First-principles data

MgZnMn₂O₄ [Pm] by r2SCAN+U → formation energy -2.14 eV per atom
LiPdGa₂ [Fm3̄m] by DFT-r2SCAN → density 7.37 g/cm³, energy above competing phases 8 meV/atom, cohesive energy 3.36 eV/atom, states at Fermi level 0.20 per eV per atom
CuHgSbSe₃ [Cmc2₁] by r2SCAN+rVV10 → volume 25.6 Å³ per atom
ZrTaN₂ [P6̄m2] by DFT-PBEsol → lowest optical phonon at the zone centre (negative if imaginary) 144.1 cm⁻¹, resistivity from phonons at 300 K (in the basal plane) 29.54 μΩ cm, resistivity from phonons at 300 K (along c) 13.22 μΩ cm, electron-phonon coupling constant λ 0.407, electrons' mean free path at 300 K 6.845 nm
PdF₂ [Im3̄m] by DFT-r2SCAN → shear modulus 12.4 GPa, Young's modulus 32 GPa
K2Be2TeS4 [C2/m] by DFT-r2SCAN → density 2.73 g/cm³, energy above competing phases 77 meV/atom, cohesive energy 3.61 eV/atom
zinc-blende InP by GW (G0W0 from PBE) → calculated band gap 1.20 eV; vs experimental value: band gap = 1.42 eV (zincblende, direct)
tetragonal MoO₂ by r2SCAN+U → largest atomic moment 1.24 μB, magnetisation 0.67 T, size of the spin polarisation at Fermi level 100 %, lead of parallel spins over the best other order 95.5 meV per magnetic atom